Simulation summary

Calculations on a Cl(Se)-Ta(W) pair in 2H-WSe2 in P63/mmc, hexagonal with r2SCAN yield an E(d = 4.14 Å) − E(nearest pair) for q = 0 (lowest found) of 0.28 eV, an E(d = 4.81 Å) − E(nearest pair) for q = 0 (lowest found) of 0.50 eV and an E(d = 5.28 Å) − E(nearest pair) for q = 0 (lowest found) of 0.29 eV.

With r2SCAN, we obtain for a C(Ga)-O(N) pair in wurtzite GaN an E(d = 3.23 Å) − E(nearest pair) for q = +2 (lowest found) of 1.00 eV, an E(d = 3.73 Å) − E(nearest pair) for q = +2 (lowest found) of 0.97 eV, an E(d = 3.74 Å) − E(nearest pair) for q = +2 (lowest found) of 0.99 eV and an E(d = 4.54 Å) − E(nearest pair) for q = +2 (lowest found) of 0.97 eV.

With r2SCAN, we obtain for In on Si's site next to Sb on Si's site in diamond cubic Si in Fd-3m an E(d = 3.85 Å) − E(nearest pair) for q = 0 (lowest found) of 0.32 eV, an E(d = 4.52 Å) − E(nearest pair) for q = 0 (lowest found) of 0.31 eV and an E(d = 5.45 Å) − E(nearest pair) for q = 0 (lowest found) of 0.37 eV.

Calculations on a N(O)-Ta(Sn) pair in tetragonal rutile SnO2 with r2SCAN yield an E(d = 3.61 Å) − E(nearest pair) for q = 0 (lowest found) of 0.46 eV, an E(d = 3.81 Å) − E(nearest pair) for q = 0 (lowest found) of 0.33 eV, an E(d = 4.26 Å) − E(nearest pair) for q = 0 (lowest found) of 0.46 eV, an E(d = 4.67 Å) − E(nearest pair) for q = 0 (lowest found) of 0.40 eV and an E(d = 4.83 Å) − E(nearest pair) for q = 0 (lowest found) of 0.47 eV.

Calculations on a Be(B)-V(B) pair in BN in F-43m, cubic with r2SCAN (remark: Be_B–v_B(-4) may not be converged; Be_B–v_B can rearrange into a lower defect) yield an E(d = 3.61 Å) − E(nearest pair) for q = -4 (lowest found) of -0.73 eV.

With r2SCAN, we obtain for a B(C)-N(C) pair in 3C-SiC in F-43m, cubic an E(d = 4.36 Å) − E(nearest pair) for q = 0 (lowest found) of 0.19 eV.

Calculations on a S(P)-Zn(In) pair in zinc-blende InP with r2SCAN yield an E(d = 4.9 Å) − E(nearest pair) for q = 0 (lowest found) of 0.17 eV.

With r2SCAN, we obtain for a C(Si)-Ti(Si) pair in β-Si3N4 in P63/m, hexagonal an E(d = 3.89 Å) − E(nearest pair) for q = 0 (lowest found) of 0.37 eV.

With r2SCAN, we obtain for a Be(Al)-C(As) pair in zinc-blende AlAs in F-43m, cubic an E(d = 4.71 Å) − E(nearest pair) for q = -2 (lowest found) of -0.45 eV.

With r2SCAN, we obtain for a Re(Mo)-Se(S) pair in molybdenite (MoS2) in P63/mmc, hexagonal an E(d = 3.98 Å) − E(nearest pair) for q = +1 (lowest found) of 0.01 eV, an E(d = 4.61 Å) − E(nearest pair) for q = +1 (lowest found) of 0.05 eV and an E(d = 5.08 Å) − E(nearest pair) for q = +1 (lowest found) of 0.01 eV.

With r2SCAN, we obtain for a Mg(Ga)-V(Ga) pair in zinc-blende GaAs (remark: Mg_Ga–v_Ga can rearrange into a lower defect) an E(d = 5.67 Å) − E(nearest pair) for q = -4 (lowest found) of -0.21 eV.

With r2SCAN, we obtain for a S(O)-Zn(Ga) pair in β-Ga2O3 in C2/m, monoclinic an E(d = 3.3 Å) − E(nearest pair) for q = -1 (lowest found) of 0.24 eV, an E(d = 3.55 Å) − E(nearest pair) for q = -1 (lowest found) of 0.23 eV, an E(d = 4.29 Å) − E(nearest pair) for q = -1 (lowest found) of 0.32 eV and an E(d = 4.49 Å) − E(nearest pair) for q = -1 (lowest found) of 0.27 eV.